{"formula": "Ba3Hg2P4", "sg": "No. 12", "xc": "PET-OMAD-S (machine-learned potential)", "volume of the conventional unit cell [Å³]": 480.1, "number of atoms in the cell": 18}
{"formula": "Sc4HfTaCo6", "sg": "I4/mmm", "xc": "HSE12s", "volume of the conventional unit cell (Z = 2) [Å³]": 401.4}
{"formula": "ZrNiSn half-Heusler", "xc": "r2SCAN+D4", "volume of the conventional unit cell [Å³]": 227.0, "number of atoms in the cell": 12}
{"formula": "Ca2HfSc3Ir4", "sg": "No. 21", "xc": "MACE-MPA-0 (machine-learned potential)", "volume of the conventional unit cell (20 atoms) [Å³]": 439.3}
{"formula": "KTaO3", "sg": "No. 221", "xc": "SCAN+rVV10", "volume of the conventional unit cell (5 atoms) [Å³]": 62.98}
{"formula": "HgYOSe", "sg": "C2", "xc": "DFT (r2SCAN)", "remark": "doubtful", "volume of the conventional unit cell (Z = 4) [Å³]": 345.8, "volume per atom [Å³]": 21.61}
{"formula": "Cd5S4Te", "sg": "R3m", "xc": "DFT (r2SCAN)", "volume of the conventional unit cell (hexagonal axes) [Å³]": 815.3, "number of formula units Z": 3}
{"formula": "TaMo3CN", "sg": "Cm", "xc": "DFT (r2SCAN)", "volume of the conventional unit cell [Å³]": 150.5, "number of atoms in the cell": 12}